Computed values

Crystal  Symmetry  Method  Real part of the relative permittivity at 633 nm  Imaginary permittivity ε″ at 633 nm
Hf2 Pd1 Si2  Immm  r²SCAN  1.5  16